DFT results

r2SCAN run on Sc4CTe2S [P2/m, no. 10] finished: elastic constant (C44) = 67.6 GPa, elastic constant (C55) = 57.4 GPa, elastic constant (C66) = 67.9 GPa, elastic constant (C15) = -4.1 GPa, elastic constant (C25) = 11.9 GPa, elastic constant (C35) = -1.8 GPa
r2SCAN run on NiRh8 [I4/mmm, no. 139] finished: elastic constant (C11) = 485 GPa, elastic constant (C12) = 132 GPa, elastic constant (C13) = 199 GPa, elastic constant (C33) = 417 GPa, elastic constant (C44) = 178 GPa, elastic constant (C66) = 109 GPa
r2SCAN+U run on BaFe2(SeO3)4 [P2/c] finished: elastic constant (C46) = 5.0 GPa
r2SCAN run on CeNi [Cmcm, no. 63] finished: elastic constant (C11) = 71.6 GPa, elastic constant (C12) = 35.9 GPa, elastic constant (C13) = 43.3 GPa, elastic constant (C22) = 73.8 GPa, elastic constant (C23) = 59.5 GPa, elastic constant (C33) = 82.7 GPa
r2SCAN run on Ba2Zn(BO3)2 [C2/m, no. 12] finished: elastic constant (C44) = 13.3 GPa, elastic constant (C55) = 23.0 GPa, elastic constant (C66) = 59.4 GPa, elastic constant (C15) = -6.8 GPa, elastic constant (C25) = 6.0 GPa, elastic constant (C35) = -0.8 GPa
r2SCAN run on VCoGe [F-43m] finished: elastic constant (C11) = 322 GPa, elastic constant (C12) = 131 GPa, elastic constant (C44) = 103 GPa
r2SCAN run on CaRh2In2 [P4/mbm, no. 127] finished: elastic constant (C11) = 179 GPa, elastic constant (C12) = 99.5 GPa, elastic constant (C13) = 75.8 GPa, elastic constant (C33) = 179 GPa, elastic constant (C44) = 51.0 GPa, elastic constant (C66) = 32.3 GPa
r2SCAN+U run on NaBa2Ni3O6 [C2/m, no. 12] finished: elastic constant (C11) = 139 GPa, elastic constant (C12) = 43.1 GPa, elastic constant (C13) = 64.1 GPa, elastic constant (C22) = 179 GPa, elastic constant (C23) = 52.8 GPa, elastic constant (C33) = 146 GPa